Simulation summary

1. Ba3CaO9Pt2 [P-3m1, trigonal]: DFT (r2SCAN) mean Bader basin volume (Ba) 22.1 Å³, mean Bader basin volume (Ca) 10.5 Å³, mean Bader basin volume (Pt) 11.4 Å³, mean Bader basin volume (O) 12.5 Å³
2. Au4MgMn [P4/mmm, tetragonal]: DFT (r2SCAN) largest spin moment within a sphere 4.20 μB
3. C16H17N3O3 [P-1, triclinic]: r2SCAN+rVV10 energy above hull 318 meV/atom, cohesive energy 4.83 eV/atom, density 1.37 g/cm³
4. Ca2InS3 [P-3m1, trigonal]: r2SCAN+rVV10 computed band gap 0.00 eV
5. LuS2Tl [R-3m, rhombohedral]: DFT (r2SCAN) highest polar longitudinal frequency 289 cm-1
6. ZnCrF6 [R-3], +2.4% uniaxial strain along [0001]: mBJ net moment 0.25 μB/atom
7. Mn3Pd(001) slab [Pmmn, orthorhombic]: DFT (r2SCAN) work function 4.34 eV
8. Bi3Ti5Zn [P6_3/mcm, hexagonal]: DFT (r2SCAN) permittivity at 633 nm (ε1) 2.4, permittivity at 633 nm (ε2) 17